Computed values

Calculations on K3PbIrO6 (R-3c) with r2SCAN yield a nearest-neighbour bond length d(Ir–O) of 1.96 Å, a nearest-neighbour bond length d(Pb–O) of 2.28 Å and a nearest-neighbour bond length d(K–O) of 2.79 Å.
With r²SCAN+U, we obtain for MnGa2WO8 (No. 65) a mean on-site interatomic force constant (IFC) for Mn of 419 N/m, a mean on-site interatomic force constant (IFC) for Ga of 263 N/m, a mean on-site interatomic force constant (IFC) for W of 564 N/m and a mean on-site interatomic force constant (IFC) for O of 250 N/m.
With r²SCAN with spin–orbit coupling, we obtain for holes in the valence band of bismuth telluride (No. 160) (remark: The undoped crystal's own electrons and holes change the coefficient by 10 μV/K or more up to 10¹⁸ per cm³ at 300 K, up to 10²⁰ at 600 K and up to 10²⁰ at 900 K, and the second set's often at heavier doping and lower temperature too. Those values, of which some even have their sign reversed, hang on the gap, and on giving electrons and holes the same relaxation time. r2SCAN usually makes a gap too narrow. HSE06 gives these bands a gap of 0.25 eV) a thermopower at room temperature for a doping level of 1e+18 cm⁻³ of 312 uV/K, a thermopower at room temperature for a doping level of 1e+19 cm⁻³ of 352 uV/K, a thermopower at room temperature for a doping level of 1e+20 cm⁻³ of 167 uV/K and a thermopower at room temperature for a doping level of 1e+21 cm⁻³ of 76 uV/K.
With r2SCAN, we obtain for YCuS2 (No. 19) a nearest-neighbour bond length d(Cu–S) of 2.38 Å and a nearest-neighbour bond length d(Y–S) of 2.65 Å.
Calculations on Pr3SbTe2 (No. 71) with r²SCAN+rVV10 yield a width of the transparency window above the lowest plasmon of 0.00 eV, a width of the photon-energy interval showing hyperbolic behaviour of 0.00 eV, a metric chroma (C*) of 10, a L* colour parameter of 57, a colour coordinate a* of -6 and a CIE 1976 colour parameter b* of -8.
With LDA, we obtain for ordered Cd0.8Zn0.2S(11-20) (No. 160) (6.1 Å thick) a conduction band minimum below the vacuum level of 4.18 eV.
With MVS, we obtain for C6H6O4 (No. 4) (under an applied pressure of 1 GPa) a computed electronic band gap of 3.77 eV.
With r²SCAN+rVV10, we obtain for CuGa2AsS2 (I-4m2) a bulk modulus of 83 GPa.
With r²SCAN+rVV10, we obtain for Ra2PrInTe5 (Cmc21) an electron effective mass in the lightest direction of 0.15 m₀, a largest principal value of the conduction-band effective mass tensor of 0.85 m₀, a conduction-band density of states effective mass of 0.28 m₀, a vertical energy gap from the conduction band edge to the next band up of 0.62 eV, a smallest vertical gap to the next band up among states near the conduction band edge of 0.47 eV and an energy separation between the CBM and the opposite-spin conduction band edge of 0.00 eV.
With r²SCAN with hybrid band edges, we obtain for a-P0.6Hf0.4O2.3 on top of 4H-SiC (remark: a learned potential made the glass) a hole tunneling barrier of 2.446 eV.
With r²SCAN+U, we obtain for Cs2Mn3ScF12 (No. 166) a formation energy per atom of -3.29 eV/atom.
With r2SCAN, we obtain for Na2BaAl4Si4O16 (No. 45) a main component V_zz of the EFG tensor at Na of 1.01 ×10²¹ V/m², a (V_xx − V_yy)/V_zz at the Na site of 0.72, an absolute value of the nuclear quadrupole coupling constant of sodium of 2.55 MHz, a maximum sodium nuclear quadrupole resonance (NQR) frequency of 1.38 MHz, a main component V_zz of the EFG tensor at Ba of 6.06 ×10²¹ V/m² and a (V_xx − V_yy)/V_zz at the Ba site of 0.23.